At the HSE06 hybrid DFT level, tetragonal BaErMn$_2$O$_5$ (P4/nmm, tetragonal) (remark: 4f levels left out) shows a calculated minimum direct band gap of 1.95 eV.

At the BEEF-vdW level, monoclinic Ag$_4$C$_2$S$_3$O$_3$ (Pm, monoclinic) (remark: doubtful: it relaxed to a cell whose proportions differ from the given one's by over 8%) shows a m$_e$* of 0.71 mₑ.

At the r2SCAN meta-GGA level, orthorhombic SrMgAl (Imma, orthorhombic) shows a number of 3p electrons per aluminum atom in filled states of 3.1 and an E$_F$-referenced center of mass of the occupied Al 3p partial DOS of -1.83 eV.

As measured, (NH3OH)Cl (P21/c) has a density of 1.68 g/cm³ (monoclinic, 293 K). At the r2SCAN+rVV10 level, monoclinic (NH$_3$OH)Cl (P2$_1$/c, monoclinic) shows an energy above the convex hull of 230 meV/atom, a cohesive energy of 3.21 eV/atom and a D$_{calc}$ of 1.76 g/cc.

At the r2SCAN+U level, MgMn(CO3)2 (R-3) shows a Pugh's ratio B/G of 1.97, a longitudinal speed of sound of 7.54 km s⁻¹, a shear wave velocity of 4.15 km s⁻¹, an average speed of sound of 4.63 km s⁻¹, a Debye temp. of 644 K and a glass limit of κ$_{lat}$ of 1.9 W/(m K).

At the r2SCAN+rVV10 level, monoclinic C$_6$H$_7$ClN$_4$O$_2$ (C2/c, monoclinic) shows an energy above the convex hull of 422 meV/atom, a cohesive energy of 4.55 eV/atom and a D$_{calc}$ of 1.74 g/cc.

According to PET-MAD, harmonic, on a structure that the potential relaxed and DFT didn't, monoclinic K$_3$SrF$_5$ (P2$_1$/m, monoclinic) has a MLIP-predicted lowest ω$_{opt}$(Γ) (< 0 if imaginary) of 10 cm⁻¹, a ML-potential frequency of the top Gamma-point phonon excluding the LO shift of 383 cm⁻¹, a lowest cell-doubling zone-boundary phonon frequency (MLIP, imaginary modes shown as negative) of 5 cm⁻¹, a MLIP minimum phonon frequency ω$_{min}$ (negative if imaginary, otherwise 0) of 0 cm⁻¹, a highest phonon wavenumber calculated with a machine-learning force field of 404 cm⁻¹ and an average vibrational frequency calculated with a machine-learned force field of 178 cm⁻¹.

According to r2SCAN+rVV10, monoclinic Na$_2$PaSnTe$_4$ (P2/m, monoclinic) has a Pa atomic magnetic moment μ(Pa) of 0.96 μ_B.